crystal & space group & functional & energy of formation [eV per atom] \\
\hline
CsCl₅ (cesium chloride) & C2/m & r²SCAN+rVV10 & -0.97 \\